DFT results

MnP-type rhodium monogermanide; r2SCAN+rVV10; unit cell volume 120.1 Å³; number of atoms in the cell 8
Ti4NbWAl6 (C2/m); r2SCAN+D3(BJ)-ATM; unit cell volume 377.2 Å³; number of atoms in the cell 24
LaSb3O9 (Cmcm); r2SCAN+D4; unit cell volume (52 atoms) 683.8 Å³
TbMgNi2 (Fm-3m); r²SCAN; unit cell volume (16 atoms) 265.6 Å³
Ga4Au3K (P4/mmm); r2SCAN+rVV10; unit-cell volume (Z = 1) 166.3 Å³
Ge2S3 (C2/c); r2SCAN+rVV10; unit-cell volume 877.2 Å³; number of atoms in the cell 40
Ta5WAs6 (Amm2); PET-OMAD-S (machine-learned potential); cell volume 396.8 Å³; number of atoms in the cell 24
Cd3Hg2STe4 (R3m); PBEsol; cell volume V (hexagonal axes) 969.5 Å³; number of formula units Z 3
ScRh3B (Pm-3m); PBEsol; cell volume V 67.95 Å³; number of formula units Z 1; volume per atom 13.59 Å³
CuLiB2C2 (Imm2); PBEsol; conventional cell volume (24 atoms) 193.2 Å³; volume per atom 8.049 Å³
TiSn2O6 (P-31c); PBEsol; unit cell volume 204.9 Å³; number of formula units Z 2
ordered Sr0.5Ca0.5ZrO3 (P4mm); r²SCAN; unit cell volume (10 atoms) 142.9 Å³
PdZr4Ge (P4/mcc); r²SCAN; volume of the conventional unit cell (Z = 2) 242.3 Å³
GaSc3N4 (R-3m); SCAN; conventional cell volume (hexagonal axes) 260.9 Å³; number of formula units Z 3; volume per atom 10.87 Å³
Ru16CuBa7O48 (Cm); r²SCAN; unit cell volume 2146 Å³; number of atoms in the cell 144
Nb8TaGe (R-3m); r²SCAN; volume of the conventional unit cell (hexagonal axes, Z = 3) 531.3 Å³
YLaCa4Se6 (C2/m); r²SCAN; unit cell volume 624.5 Å³; number of atoms in the cell 24
PbZrO3 (Amm2); PET-MAD-S 1.6+D3(BJ) (machine-learned potential); conventional cell volume 145.0 Å³; number of formula units Z 2
Al8Co4Nd (I4/mmm); PBE; volume of the conventional unit cell 379.3 Å³; number of atoms in the cell 26
TcCuLa2O6 (P21/c); r²SCAN; unit cell volume 252.2 Å³; number of atoms in the cell 20; volume per atom 12.61 Å³
AuBa2N2 (C2/c); r2SCAN+D4; unit cell volume (20 atoms) 489.1 Å³
Ta2Ir (I4/mmm); r2SCAN+D3(BJ)+SOC; volume of the conventional unit cell (6 atoms) 99.34 Å³; volume per atom 16.56 Å³
IrTiSi2 (Pmc21); LDA; unit cell volume 109.3 Å³; number of formula units Z 2
Co2Ti (P63/mmc); PBEsol; volume of the conventional unit cell (12 atoms) 141.3 Å³
Ag4TeO5 (I4/m); PET-OMAD-S (machine-learned potential); conventional cell volume (Z = 2) 272.6 Å³
Ga5Dy3 (Pnma); r²SCAN; volume of the conventional unit cell 666.2 Å³; number of atoms in the cell 32
ordered La2S2Te0.5Se0.5 (C2/m); HSE06; cell volume V (20 atoms) 692.1 Å³
Zn2CaAs2 (P-3m1); PBEsol; unit cell volume (Z = 1) 101.9 Å³
Ni2MgO3 (Cmmm); PBEsol; unit cell volume (12 atoms) 116.6 Å³
AlTl3 (P-6m2); PBE; unit cell volume (Z = 1) 112.1 Å³
NiWP2 (P63/mmc); PBE; cell volume 109.2 Å³; number of formula units Z 2
strontiofluorite (strontium difluoride); revPBE+D3; unit cell volume (12 atoms) 201.1 Å³